Calculated properties

Q: What does DFT (r2SCAN) give for AuNb$_{3}$Ta$_{4}$ in Pmmm?
A: The mean Bader basin volume V$_{Bader}$ of Ta is 17.5 Å3, the mean Bader basin volume V$_{Bader}$ of Nb is 16.8 Å3 and the mean Bader basin volume V$_{Bader}$ of Au is 22.0 Å3.